First-principles data

amorphous Fe69Zr19Sc12 was studied in DFT-r2SCAN (remark: a learned potential made the glass), where its density equals 6.67 g/cm³.

CoNiSi4 in R-3m, #166 was studied in DFT-r2SCAN, where its density equals 5.04 g/cm³, its energy above competing phases equals -11 meV/atom, its cohesive energy equals 5.09 eV/atom and its states at Fermi level equals 0.17 per eV per atom.